Calculated properties

YAgSn3 in Pbcm by r2SCAN => energy above the convex hull 82 meV per atom, cohesive energy E_c 3.67 eV/atom, DOS at the Fermi level 0.43 per eV per atom, unrenormalized Sommerfeld coefficient γ_0 5.00 mJ/(mol K²), ρ_calc 7.48 g/cm³, formation energy with SOC -0.318 eV/atom
Ag1 Pd2 Rh3 Se8 in R3m by r2SCAN => energy above the convex hull 25 meV per atom, cohesive energy E_c 3.82 eV/atom, DOS at the Fermi level 0.61 per eV per atom, unrenormalized Sommerfeld coefficient γ_0 20.2 mJ/(mol K²), ρ_calc 7.19 g/cm³
Sn3 Ti5 in P6_3/mcm by r2SCAN, harmonic => S_vib(298 K, r2SCAN) 251.2 J/(mol K), r2SCAN wavenumber of the highest optical mode at Γ excluding the non-analytical term 322 1/cm, phonon ω_min (r2SCAN, negative if imaginary, else 0) 0 1/cm, min ω_opt(Γ) (r2SCAN, < 0 if imaginary) 78 1/cm, r²SCAN mean phonon frequency 183 1/cm, phonon zero-point energy computed with the r2SCAN functional 34.0 meV per atom
CrGa4 in Im-3m by r2SCAN => vibrational entropy S_vib at T = 50 K 14.0 J/(mol K), vibrational entropy S_vib at T = 100 K 50.5 J/(mol K), vibrational entropy S_vib at T = 200 K 113.5 J/(mol K), vibrational entropy S_vib at T = 298 K 157.5 J/(mol K), vibrational entropy S_vib at T = 600 K 241.0 J/(mol K), vibrational entropy S_vib at T = 1000 K 304.0 J/(mol K)